Simulation summary

When CoRhBi3 (space group Cmmm) is calculated with r²SCAN+rVV10, the maximum local magnetic moment is 2.05 μB, the magnetization is 0.01 T, the Fermi-level spin polarization magnitude is 15 % and the energy change from FM to the most stable non-FM ordering is -56 meV per magnetic atom.
We ran DFT (r2SCAN) on Fe4Rh3Ir9 (space group Pm-3n) and found that its maximum local magnetic moment is 3.25 μB, its magnetization is 0.00 T, its Fermi-level spin polarization magnitude is 0.00 % and its energy change from FM to the most stable non-FM ordering is -50 meV per magnetic atom.
When Cr7MnSi16 (space group P4/mmm) is calculated with DFT (r2SCAN), the maximum local magnetic moment is 0.95 μB, the magnetization is 0.00 T, the Fermi-level spin polarization magnitude is 0.00 % and the energy change from FM to the most stable non-FM ordering is -28 meV per magnetic atom.
When Mn2PdBi2 (space group P3m1) is calculated with r²SCAN+rVV10, the maximum local magnetic moment is 4.24 μB, the magnetization is 0.86 T, the Fermi-level spin polarization magnitude is 49 % and the energy change from FM to the most stable non-FM ordering is 118 meV per magnetic atom.
We ran hybrid DFT (HSE06) on Cs3CoFe3O8 (space group P1) and found that its maximum local magnetic moment is 3.70 μB, its magnetization is 0.00 T and its energy change from FM to the most stable non-FM ordering is -496 meV per magnetic atom.
When CoPt2Te4 (space group P-3m1) is calculated with r²SCAN+rVV10 (remark: the magnetic order is undecided), the maximum local magnetic moment is 2.21 μB, the magnetization is 0.12 T, the Fermi-level spin polarization magnitude is 11 % and the energy change from FM to the most stable non-FM ordering is 1 meV per magnetic atom.
We ran DFT (r2SCAN) on CrZr27Te26 (space group Amm2) and found that its maximum local magnetic moment is 4.00 μB, its magnetization is 0.06 T, its Fermi-level spin polarization magnitude is 26 % and its energy change from FM to the most stable non-FM ordering is 9 meV per magnetic atom.
We ran r²SCAN+rVV10 on FeGeS2 (space group Pnma) and found that its maximum local magnetic moment is 2.84 μB and its magnetization is 0.00 T.
When Sr2MoH6 (space group R-3m) is calculated with hybrid DFT (HSE06) (remark: the magnetic order is undecided), the maximum local magnetic moment is 0.76 μB, the magnetization is 0.20 T and the energy change from FM to the most stable non-FM ordering is 0.0 meV per magnetic atom.
We ran DFT (r2SCAN) on RuReO6 (space group R-3) and found that its maximum local magnetic moment is 0.99 μB, its magnetization is 0.00 T, its Fermi-level spin polarization magnitude is 0.00 % and its energy change from FM to the most stable non-FM ordering is -132 meV per magnetic atom.
We ran r²SCAN+U on La2Cu(SeO3)4 (space group P2_1/c) and found that its maximum local magnetic moment is 0.70 μB, its magnetization is 0.00 T and its energy change from FM to the most stable non-FM ordering is -1 meV per magnetic atom.
We ran r²SCAN+U on InVO3 (space group I212121) (remark: the magnetic order is undecided) and found that its maximum local magnetic moment is 1.56 μB, its magnetization is 0.40 T and its energy change from FM to the most stable non-FM ordering is -1 meV per magnetic atom.